crystal  symmetry  system  method  remark  result  expt.
amorphous 44.2TiO₂·39.5ZrO₂·16.3Ta₂O₅  -  -  r2SCAN+rVV10  a learned potential made the glass  density 5.69 g/cm³  -
B-type Sc2O3  C2/m  -  r2SCAN  -  static permittivity 23  Sc2O3 (phase not stated): static permittivity 14 (single crystal, 298 K, 50 Hz to 50 kHz)
rhombohedral CaCoF₆  R3̄  -  r2SCAN+U  -  elastic constant (C15) -14.6 GPa  -
cubic Cr₃AlC  Pm3̄m  -  r2SCAN  -  mean Bader basin volume (Cr) 12.2 Å³; mean Bader basin volume (Al) 14.0 Å³; mean Bader basin volume (C) 10.7 Å³  -
NiAu3  P4/mmm  -  vdW-DF-C09  -  energy of formation 0.1 eV/atom  -
rhombohedral Zn₂InCr₃S₈  R3̄m  -  r2SCAN  -  rms displacement at 298 K (S, c) 0.081 Å; rms displacement at 298 K (S, perpendicular to c) 0.079 Å  -
tetragonal BaZnGa₂Al  I4̄m2  uniaxial strain ε = +2% along [001]  PET-MAD-S 1.6 (machine-learned potential)  -  lowest optical phonon at the zone centre (negative if imaginary) 65.26 cm⁻¹  -
CdGe2O5  P-1  at 600 K  r2SCAN  -  median free path (heat carriers) 4.5 nm; median speed (heat carriers) 2.6 km/s; median lifetime (heat carriers) 1.9 ps  -
tetragonal LaPd₂As₂  P4/nmm  -  r2SCAN  -  bulk modulus 117 GPa  -
PdS₂/MoSeS van der Waals heterostructure  -  -  HSE06 with r2SCAN's spin-orbit shift  -  calculated lower sheet's gap 1.938 eV; calculated upper sheet's gap 2.214 eV  -
I4/mcm Ni₂B(110)/Fd3̄m Ge(111) junction  -  -  r2SCAN+rVV10  -  shortest distance across 2.41 Å  -
orthorhombic Y₄Pt₃Au  Pmm2  -  r2SCAN  -  plasma frequency 4.46 eV; rms Fermi velocity 5.10 ×10⁵ m/s; resistivity times mean free path 13.9 ×10⁻¹⁶ Ω m²; lowest plasma frequency 3.20 eV; highest plasma frequency 5.28 eV; resistivity times mean free path along best axis 10.2 ×10⁻¹⁶ Ω m²  -